Computed values

tetragonal MgSO$_{4}$ (space group I4$_{1}$/amd, #141) by DFT (r2SCAN) => conduction-band density-of-states effective mass 0.48 m_0, effective conduction band density of states (300 K) 8.4e+18 cm⁻³, ΔE to next CB 1.75 eV, valence-band hole effective mass 2.8 m_0, hole density-of-states effective mass 3.7 m_0, valence band effective density of states N$_{v}$ at 300 K 1.8e+20 cm⁻³
rhombohedral PaLi$_{7}$Se$_{6}$ (space group R3, #146) by DFT (r2SCAN) => conduction-band density-of-states effective mass 37 m_0, effective conduction band density of states (300 K) 5.7e+21 cm⁻³, ΔE to next CB 0.15 eV, valence-band hole effective mass 3.8 m_0, hole density-of-states effective mass 12 m_0, valence band effective density of states N$_{v}$ at 300 K 1e+21 cm⁻³
monoclinic CuBi$_{2}$SbO$_{6}$ (space group P2$_{1}$/c, #14) by DFT (r2SCAN) => conduction-band density-of-states effective mass 1.7 m_0, effective conduction band density of states (300 K) 5.4e+19 cm⁻³, ΔE to next CB 0.00 eV, valence-band hole effective mass 7.2 m_0, hole density-of-states effective mass 11 m_0, valence band effective density of states N$_{v}$ at 300 K 8.9e+20 cm⁻³
rhombohedral Ga$_{4}$HgSb$_{4}$Te (space group R3m, #160) by r²SCAN+rVV10 => conduction-band density-of-states effective mass 0.021 m_0, effective conduction band density of states (300 K) 7.9e+16 cm⁻³, ΔE to next CB 0.24 eV, valence-band hole effective mass 0.31 m_0, hole density-of-states effective mass 0.76 m_0, valence band effective density of states N$_{v}$ at 300 K 1.6e+19 cm⁻³
trigonal VLi$_{2}$Rb$_{3}$F$_{8}$ (space group P$\bar{3}$m1, #164) by r²SCAN+U => conduction-band density-of-states effective mass 11 m_0, effective conduction band density of states (300 K) 8.6e+20 cm⁻³, ΔE to next CB (same spin) 2.29 eV, energy of the opposite-spin conduction band minimum above the CBM 1.25 eV, valence-band hole effective mass 29 m_0, hole density-of-states effective mass 17 m_0
RbAgBe2F6 (space group C2/c) by DFT (r2SCAN) => conduction-band density-of-states effective mass 0.81 m_0, effective conduction band density of states (300 K) 1.8e+19 cm⁻³, ΔE to next CB 2.12 eV, valence-band hole effective mass 11 m_0, hole density-of-states effective mass 12 m_0, valence band effective density of states N$_{v}$ at 300 K 9.8e+20 cm⁻³
β-Mo$_{2}$ZrO$_{8}$ by DFT (r2SCAN) => conduction-band density-of-states effective mass 2.0 m_0, effective conduction band density of states (300 K) 7.1e+19 cm⁻³, ΔE to next CB 0.15 eV, valence-band hole effective mass 3.5 m_0, hole density-of-states effective mass 5.8 m_0, valence band effective density of states N$_{v}$ at 300 K 3.5e+20 cm⁻³
rhombohedral MgTl$_{3}$Na$_{3}$Cl$_{8}$ (space group R$\bar{3}$m, #166) by r²SCAN+rVV10 => conduction-band density-of-states effective mass 0.63 m_0, effective conduction band density of states (300 K) 1.3e+19 cm⁻³, ΔE to next CB 0.53 eV, valence-band hole effective mass 0.96 m_0, hole density-of-states effective mass 1.4 m_0, valence band effective density of states N$_{v}$ at 300 K 4.1e+19 cm⁻³
tetragonal Ta$_{2}$CaCs$_{2}$O$_{7}$ (space group I4/mmm, #139) by DFT (r2SCAN) => conduction-band density-of-states effective mass 1.1 m_0, effective conduction band density of states (300 K) 2.8e+19 cm⁻³, ΔE to next CB 0.13 eV, valence-band hole effective mass 3.1 m_0, hole density-of-states effective mass 7.5 m_0, valence band effective density of states N$_{v}$ at 300 K 5.2e+20 cm⁻³
NaCeMnWO6 (space group R3m) by r²SCAN+U => conduction-band density-of-states effective mass 7.1 m_0, effective conduction band density of states (300 K) 4.8e+20 cm⁻³, ΔE to next CB (same spin) 0.06 eV, valence-band hole effective mass 0.96 m_0, hole density-of-states effective mass 2.1 m_0, valence band effective density of states N$_{v}$ at 300 K 7.8e+19 cm⁻³
tetragonal Al$_{2}$TeS$_{2}$ (space group I4$_{1}$md, #109) by r²SCAN+rVV10 => conduction-band density-of-states effective mass 0.52 m_0, effective conduction band density of states (300 K) 9.4e+18 cm⁻³, ΔE to next CB 0.24 eV, valence-band hole effective mass 2.4 m_0, hole density-of-states effective mass 8.6 m_0, valence band effective density of states N$_{v}$ at 300 K 6.3e+20 cm⁻³
triclinic C$_{28}$H$_{34}$N$_{8}$O$_{8}$S$_{2}$ (space group P$\bar{1}$, #2) by r²SCAN+rVV10 => conduction-band density-of-states effective mass 7.9 m_0, effective conduction band density of states (300 K) 5.6e+20 cm⁻³, ΔE to next CB 1.49 eV, hole density-of-states effective mass 16 m_0, valence band effective density of states N$_{v}$ at 300 K 1.6e+21 cm⁻³, energy separation ΔE to the next valence band 0.21 eV
tetragonal CoAt$_{2}$ (space group I$\bar{4}$2d, #122) by r²SCAN+rVV10 => conduction-band density-of-states effective mass 12 m_0, effective conduction band density of states (300 K) 1.1e+21 cm⁻³, ΔE to next CB (same spin) 0.00 eV, valence-band hole effective mass 2.3 m_0, hole density-of-states effective mass 3.9 m_0, valence band effective density of states N$_{v}$ at 300 K 1.9e+20 cm⁻³
monoclinic TeSe$_{5}$ (space group C2, #5) by r²SCAN+rVV10 => conduction-band density-of-states effective mass 0.31 m_0, effective conduction band density of states (300 K) 4.4e+18 cm⁻³, ΔE to next CB 1.58 eV, valence-band hole effective mass 0.37 m_0, hole density-of-states effective mass 2.4 m_0, valence band effective density of states N$_{v}$ at 300 K 9.5e+19 cm⁻³
YIn2IO8 (space group Cmmm) by DFT (r2SCAN) => conduction-band density-of-states effective mass 0.33 m_0, effective conduction band density of states (300 K) 4.8e+18 cm⁻³, ΔE to next CB 3.86 eV, valence-band hole effective mass 0.88 m_0, hole density-of-states effective mass 5.8 m_0, valence band effective density of states N$_{v}$ at 300 K 3.5e+20 cm⁻³
monoclinic YK$_{3}$Sb$_{2}$Te$_{6}$ (space group C2/m, #12) by r²SCAN+rVV10 => conduction-band density-of-states effective mass 0.85 m_0, effective conduction band density of states (300 K) 2e+19 cm⁻³, ΔE to next CB 0.33 eV, valence-band hole effective mass 0.64 m_0, hole density-of-states effective mass 3.7 m_0, valence band effective density of states N$_{v}$ at 300 K 1.8e+20 cm⁻³
monoclinic Li$_{2}$MoP$_{2}$O$_{8}$ (space group Cc, #9) by r²SCAN+U => conduction-band density-of-states effective mass 11 m_0, effective conduction band density of states (300 K) 9.8e+20 cm⁻³, ΔE to next CB (same spin) 0.00 eV, energy of the opposite-spin conduction band minimum above the CBM 1.18 eV, valence-band hole effective mass 4.5 m_0, hole density-of-states effective mass 4.3 m_0
trigonal EuLaNaH$_{6}$ (space group P3, #143) by DFT (r2SCAN) => conduction-band density-of-states effective mass 1.1 m_0, effective conduction band density of states (300 K) 2.9e+19 cm⁻³, ΔE to next CB (same spin) 0.67 eV, energy of the opposite-spin conduction band minimum above the CBM 0.15 eV, hole density-of-states effective mass 41 m_0, valence band effective density of states N$_{v}$ at 300 K 6.6e+21 cm⁻³
Sr2Hg(BO3)2 (space group C2/m) by DFT (r2SCAN) => conduction-band density-of-states effective mass 0.59 m_0, effective conduction band density of states (300 K) 1.1e+19 cm⁻³, ΔE to next CB 2.95 eV, valence-band hole effective mass 1.4 m_0, hole density-of-states effective mass 2.7 m_0, valence band effective density of states N$_{v}$ at 300 K 1.1e+20 cm⁻³
SrMnPu2N4 (space group Cmcm) by DFT (r2SCAN) => conduction-band density-of-states effective mass 13 m_0, effective conduction band density of states (300 K) 1.2e+21 cm⁻³, ΔE to next CB (same spin) 0.00 eV, valence-band hole effective mass 7.0 m_0, hole density-of-states effective mass 13 m_0, valence band effective density of states N$_{v}$ at 300 K 1.2e+21 cm⁻³
NiRhF6 (space group Fm-3m) by r²SCAN+U => conduction-band density-of-states effective mass 14 m_0, effective conduction band density of states (300 K) 1.3e+21 cm⁻³, ΔE to next CB (same spin) 1.47 eV, energy of the opposite-spin conduction band minimum above the CBM 1.35 eV, valence-band hole effective mass 4.9 m_0, hole density-of-states effective mass 10 m_0
Ca6CoN5 (space group P63/mcm) by DFT (r2SCAN) => conduction-band density-of-states effective mass 17 m_0, effective conduction band density of states (300 K) 1.7e+21 cm⁻³, ΔE to next CB (same spin) 0.00 eV, valence-band hole effective mass 3.8 m_0, hole density-of-states effective mass 5.5 m_0, valence band effective density of states N$_{v}$ at 300 K 3.2e+20 cm⁻³
PtRuO4 (space group P21/c) by DFT (r2SCAN) => conduction-band density-of-states effective mass 0.76 m_0, effective conduction band density of states (300 K) 1.7e+19 cm⁻³, ΔE to next CB (same spin) 0.17 eV, valence-band hole effective mass 2.8 m_0, hole density-of-states effective mass 4.4 m_0, valence band effective density of states N$_{v}$ at 300 K 2.3e+20 cm⁻³
CrGeIrO6 (space group P42nm) by r²SCAN+U => conduction-band density-of-states effective mass 1.2 m_0, effective conduction band density of states (300 K) 3.5e+19 cm⁻³, ΔE to next CB (same spin) 0.00 eV, energy of the opposite-spin conduction band minimum above the CBM 2.52 eV, valence-band hole effective mass 1.3 m_0, hole density-of-states effective mass 3.8 m_0
NaScPuCl6 (space group P-31c) by r²SCAN+rVV10 => conduction-band density-of-states effective mass 10 m_0, effective conduction band density of states (300 K) 8.1e+20 cm⁻³, ΔE to next CB (same spin) 0.00 eV, energy of the opposite-spin conduction band minimum above the CBM 0.37 eV, hole density-of-states effective mass 13 m_0, valence band effective density of states N$_{v}$ at 300 K 1.2e+21 cm⁻³
orthorhombic Mg$_{2}$AgF$_{5}$ (space group Cmcm, #63) by DFT (r2SCAN) => conduction-band density-of-states effective mass 0.58 m_0, effective conduction band density of states (300 K) 1.1e+19 cm⁻³, ΔE to next CB 1.11 eV, valence-band hole effective mass 4.3 m_0, hole density-of-states effective mass 9.4 m_0, valence band effective density of states N$_{v}$ at 300 K 7.3e+20 cm⁻³
triclinic Na$_{2}$SnGe$_{2}$O$_{8}$H$_{2}$ (space group P$\bar{1}$, #2) by DFT (r2SCAN) => conduction-band density-of-states effective mass 0.42 m_0, effective conduction band density of states (300 K) 6.8e+18 cm⁻³, ΔE to next CB 1.38 eV, valence-band hole effective mass 15 m_0, hole density-of-states effective mass 13 m_0, valence band effective density of states N$_{v}$ at 300 K 1.2e+21 cm⁻³
tetragonal PdAc$_{2}$RaO$_{5}$ (space group P4/mbm, #127) by DFT (r2SCAN) => conduction-band density-of-states effective mass 15 m_0, effective conduction band density of states (300 K) 1.4e+21 cm⁻³, ΔE to next CB 0.00 eV, valence-band hole effective mass 3.5 m_0, hole density-of-states effective mass 5.8 m_0, valence band effective density of states N$_{v}$ at 300 K 3.5e+20 cm⁻³
scheelite-type ReKO$_{4}$ by DFT (r2SCAN) => conduction-band density-of-states effective mass 3.3 m_0, effective conduction band density of states (300 K) 1.5e+20 cm⁻³, ΔE to next CB 0.07 eV, valence-band hole effective mass 7.9 m_0, hole density-of-states effective mass 15 m_0, valence band effective density of states N$_{v}$ at 300 K 1.4e+21 cm⁻³
RbSc2Cl6 (space group C2/m) by r²SCAN+rVV10 => conduction-band density-of-states effective mass 6.6 m_0, effective conduction band density of states (300 K) 4.3e+20 cm⁻³, ΔE to next CB (same spin) 0.05 eV, valence-band hole effective mass 12 m_0, hole density-of-states effective mass 11 m_0, valence band effective density of states N$_{v}$ at 300 K 9.7e+20 cm⁻³
orthorhombic Cr$_{2}$PbKF$_{9}$ (space group Pnma, #62) by r²SCAN+U => conduction-band density-of-states effective mass 3.7 m_0, effective conduction band density of states (300 K) 1.8e+20 cm⁻³, ΔE to next CB (same spin) 0.00 eV, energy of the opposite-spin conduction band minimum above the CBM 0.06 eV, valence-band hole effective mass 13 m_0, hole density-of-states effective mass 13 m_0
monoclinic ScY$_{2}$K$_{3}$Se$_{6}$ (space group C2/m, #12) by r²SCAN+rVV10 => conduction-band density-of-states effective mass 1.5 m_0, effective conduction band density of states (300 K) 4.7e+19 cm⁻³, ΔE to next CB 0.24 eV, valence-band hole effective mass 0.69 m_0, hole density-of-states effective mass 1.3 m_0, valence band effective density of states N$_{v}$ at 300 K 3.8e+19 cm⁻³